Simulation summary

* rhombohedral LaIrSi2 [R-3m]: DFT (r2SCAN) electric field gradient Vzz at La 1.51 ×10²¹ V/m², EFG asymmetry parameter η at the La site 0.00, size of the La NMR quadrupolar coupling CQ 7.54 MHz, highest ν_NQR(La) 1.62 MHz, electric field gradient Vzz at Si 1.45 ×10²¹ V/m², EFG asymmetry parameter η at the Si site 0.00
* chalcopyrite AgAlSe2 [I-42d], at 1 GPa: DFT (r2SCAN) ΔV/V -1.617 %
* trigonal Ta3V8Sn [P3m1]: DFT (r2SCAN) electric field gradient Vzz at Sn 0.79 ×10²¹ V/m², EFG asymmetry parameter η at the Sn site 0.00
* amorphous Si2N2O, interstitial Au, mean over sites: hybrid DFT (HSE06) (remark: this method missed its lab check in oxides; a learned potential made the glass; only 2 of 6 sites gave a value) ε_vert(+2→+1) − E_VBM 0.56 eV, vertical CTL (+2 → +1) depth from the CBM 3.95 eV